Crystal	Space group	Case	Functional	Remark	Result
SrRbCl3	Pnma	holes in the valence band	HSE06 + SOC	The holes are so heavy that they may hop rather than move in bands, which the calculation assumes	maximum power factor per unit relaxation time (PF/τ) at 900 K 7.2 ×10¹⁰ W/(m K² s)
Pd7YAs2	I4/mmm	-	r2SCAN meta-GGA	-	incompressibility 144 GPa
rhombohedral GaF3	-	temperature: 600 K	r2SCAN meta-GGA	-	frequency ω at which the normalized cumulative κL of 100 nm grains reaches 50% 93 cm⁻¹; frequency ω at which the normalized cumulative κL of 100 nm grains reaches 90% 314 cm⁻¹
Mo5Ta6Si	Immm	-	r2SCAN meta-GGA	-	Vzz(Si) -0.61 ×10²¹ V/m²; electric field gradient asymmetry η at the silicon nucleus 0.62